DFT results

compound	symmetry	case	functional	remark	formation energy for EF in the middle of the band gap [eV]
InS	R3m	sulfur-site selenium, site 3a at 0 0 0.5, in the growth that favours it most	r2SCAN+rVV10 with HSE06 band edges	-	0.04
Cu2ZnSiSe4	Pmn21	Zn on Cu's site, in the growth that favours it most	r2SCAN with HSE06 band edges	-	0.81
CuYSe₂	C2/m	copper-site vacancy, in the growth that favours it most	r2SCAN with HSE06 band edges	-	-0.14
Mg2Ge3O8	C2/m	N on O's site, site 4i at 0.1 0 0.37, in the growth that favours it most	r2SCAN with HSE06 band edges	further charges may be stable	2.80
ordered Ga₀.₂₅Al₀.₇₅P	P4̄3m	aluminum-site magnesium, in the growth that favours it most	r2SCAN with HSE06 band edges	further charges may be stable	0.71
Sn₂MgO₃	Pnma	oxygen-site vacancy, site 4c at 0.09 0.25 0.05, in the growth that favours it most	r2SCAN with HSE06 band edges	further charges may be stable	1.74
SnBeAsP	I2₁2₁2₁	tin-site aluminum, in the growth that favours it most	r2SCAN with HSE06 band edges	-	0.10
ilmenite-type SnZnO₃	-	tin-site nickel, in the growth that favours it most	r2SCAN with HSE06 band edges	further charges may be stable	1.11
TiMg₂O₄	P4₁22	magnesium-site lithium, site 4c at 0.25 0.25 0.38, in the growth that favours it most	r2SCAN with HSE06 band edges	-	0.47
zinc-blende GeSi	F-43m	In on Ge's site, in the growth that favours it most	r2SCAN with HSE06 band edges	-	1.10
trirutile-type MgBi₂O₆	-	magnesium-site aluminum, in equilibrium with the phases into which the crystal would decompose	r2SCAN with HSE06 band edges	further charges may be stable	-0.57
Ag₂BaGeSe₄	I222	barium-site lanthanum, in the growth that favours it most	r2SCAN+rVV10 with HSE06 band edges	-	1.08